DFT results

Ba2PdAu6Si in R-3m was studied in r²SCAN, where its barium 5p occupation number per atom equals 6.0, its band center ε_5p − EF of occupied Ba states equals -14.32 eV, its palladium 4d occupation number per atom equals 9.5, its band center ε_4d − EF of occupied Pd states equals -2.75 eV, its gold 5d occupation number per atom equals 9.7 and its band center ε_5d − EF of occupied Au states equals -4.77 eV.

Ta6RhSn in Pm-3 was studied in r²SCAN, where its tantalum 5d occupation number per atom equals 4.0, its band center ε_5d − EF of occupied Ta states equals -2.34 eV, its rhodium 4d occupation number per atom equals 8.1, its band center ε_4d − EF of occupied Rh states equals -3.29 eV, its tin 5s occupation number per atom equals 1.2 and its band center ε_5s − EF of occupied Sn states equals -9.11 eV.

Within r²SCAN+rVV10, SrS2 in Immm is found to have a sulfur 3p occupation number per atom of 4.8 and a centre of gravity of the occupied S 3p states with respect to the top of the valence band of -3.09 eV.

Within r²SCAN, Sr3AlSn3 in C2/m is found to have an aluminum 3p occupation number per atom of 2.3, a band center ε_3p − EF of occupied Al states of -3.35 eV, a tin 5s occupation number per atom of 1.6, a band center ε_5s − EF of occupied Sn states of -7.41 eV, a tin 5p occupation number per atom of 3.5 and a band center ε_5p − EF of occupied Sn states of -2.19 eV.

Within r²SCAN, YZr3N4 in Cmmm is found to have an yttrium 4d occupation number per atom of 1.7, a band center ε_4d − EF of occupied Y states of -4.21 eV, a zirconium 4d occupation number per atom of 2.4, a band center ε_4d − EF of occupied Zr states of -4.20 eV, a nitrogen 2p occupation number per atom of 4.1 and a band center ε_2p − EF of occupied N states of -4.91 eV.

Within r²SCAN, CaGa2As2 in R-3m is found to have a gallium 4s occupation number per atom of 1.1, a centre of gravity of the occupied Ga 4s states with respect to the top of the valence band of -7.63 eV, a gallium 4p occupation number per atom of 1.9, an arsenic 4s occupation number per atom of 1.5, a centre of gravity of the occupied As 4s states with respect to the top of the valence band of -11.85 eV and an arsenic 4p occupation number per atom of 4.1.

BaPd in Pnma was studied in r²SCAN, where its barium 5p occupation number per atom equals 6.0, its band center ε_5p − EF of occupied Ba states equals -13.72 eV, its palladium 4d occupation number per atom equals 9.7 and its band center ε_4d − EF of occupied Pd states equals -2.34 eV.

ZrTiFe2 in P4/mmm was studied in r²SCAN, where its zirconium 4d occupation number per atom equals 3.2, its band center ε_4d − EF of occupied Zr states equals -2.13 eV, its titanium 3d occupation number per atom equals 2.9, its band center ε_3d − EF of occupied Ti states equals -1.77 eV, its iron 3d occupation number per atom equals 6.8 and its band center ε_3d − EF of occupied Fe states equals -2.01 eV.